{"compound": "ordered PtBr2.5Cl0.5I", "space_group": "Cm, #8", "method": "HSE06+D3(BJ)", "remark": "doubtful", "ΔH_mix relative to PtCl3I (C2/m) and PtBr3I (C2/m) [meV/atom]": 10.20}